Calculated properties

## WO(PO4)F [P-1]
HSE06+D3 results
unit-cell volume (Z = 2): 206.7 Å³

## AuAlSeS [R3m]
r2SCAN results
unit-cell volume (hexagonal axes, Z = 3): 253.2 Å³
volume per atom: 21.10 Å³

## V2Pd [C2/m]
SG4 results
cell volume (Z = 2): 81.09 Å³

## Hg2CdTe3 [Cmc21]
r2SCAN+rVV10 results
conventional cell volume (24 atoms): 833.3 Å³
volume per atom: 34.72 Å³

## K2TiAs2 [Ibam]
PET-OMAD-S (machine-learned potential) results
unit cell volume (20 atoms): 613.7 Å³
volume per atom: 30.68 Å³

## lithium orthothiophosphate [P-43m]
LDA results
volume of the unit cell: 197.3 Å³
number of atoms in the cell: 8

## IrRu6 [R-3m]
PBEsol results
cell volume V (hexagonal axes, Z = 3): 282.9 Å³

## LiCu3O4 [Pm-3n]
r2SCAN results
unit-cell volume (Z = 2): 152.0 Å³
volume per atom: 9.500 Å³

## Ta2NbN3 [P-62c]
PBEsol results
cell volume V (Z = 2): 134.8 Å³

## Pt2AgSe3 [P-3m1]
r2SCAN results
cell volume V (Z = 2): 250.4 Å³
volume per atom: 20.86 Å³

## CrWCu2Al2 [P4mm]
AM05 results
volume of the unit cell: 78.09 Å³
number of atoms in the cell: 6

## K3RbAuBr2Cl [Pm]
PBEsol results
cell volume V: 283.8 Å³
number of formula units Z: 1
volume per atom: 35.48 Å³

## IrFe8 [I4/mmm]
HSE06 results
remark: doubtful: it relaxed to a cell whose proportions differ from the given one's by over 8%
unit-cell volume: 234.1 Å³
number of atoms in the cell: 18

## R-niobium(V) oxide
PBEsol results
conventional cell volume: 194.6 Å³
number of formula units Z: 2

## GeSnO4 [Pmmm]
PBEsol results
conventional cell volume: 130.8 Å³
number of formula units Z: 2
volume per atom: 10.90 Å³

## CsZnSb [P-6m2]
PBEsol results
unit cell volume: 104.5 Å³
number of formula units Z: 1
volume per atom: 34.83 Å³

## ZrSn3S7Se [P3m1]
optB88-vdW results
cell volume: 285.9 Å³
number of atoms in the cell: 12

## Hf3Co6Si2 [Im-3m]
r2SCAN results
unit cell volume (Z = 4): 585.2 Å³
volume per atom: 13.30 Å³

## Ti6AlPb [P-3m1]
r2SCAN results
unit cell volume (16 atoms): 280.3 Å³

## Mg2GeS4 [Fd-3m]
r2SCAN results
conventional cell volume: 1090 Å³
number of atoms in the cell: 56

## PaPS [P21/c]
r2SCAN+rVV10 results
unit cell volume (Z = 4): 286.0 Å³

## LiMgPtSi [F-43m]
r2SCAN results
unit-cell volume: 225.1 Å³
number of atoms in the cell: 16
volume per atom: 14.07 Å³

## Nb2RuAl3 [R-3m]
LAK results
unit cell volume (hexagonal axes, 18 atoms): 285.9 Å³

## CsZn4Sb3 [P-43m]
r2SCAN results
volume of the unit cell: 259.4 Å³
number of atoms in the cell: 8

## ScAg2InO4 [P-3m1]
LDA results
unit cell volume (Z = 1): 110.0 Å³

## Hf3W3Al2C4 [P3m1]
PBEsol results
conventional cell volume: 161.1 Å³
number of atoms in the cell: 12

## RhInSn2 [Cmce]
r2SCAN results
cell volume (32 atoms): 710.1 Å³

## SrAgZnGe2 [I-4m2]
r2SCAN results
cell volume (Z = 2): 208.4 Å³

## Sn3Si5 [R3m]
MACE-MPA-0 (machine-learned potential) results
cell volume (hexagonal axes): 616.5 Å³
number of atoms in the cell: 24
volume per atom: 25.69 Å³

## ilmenite-type magnesium metagermanate
PET-OMAD-S (machine-learned potential) results
unit cell volume (hexagonal axes, 30 atoms): 293.7 Å³
volume per atom: 9.791 Å³

## SrPd3Sb [P4mm]
r2SCAN results
conventional cell volume (Z = 1): 109.5 Å³

## TaMoRh6 [P-6m2]
SevenNet-0 (machine-learned potential) results
unit cell volume: 117.7 Å³
number of atoms in the cell: 8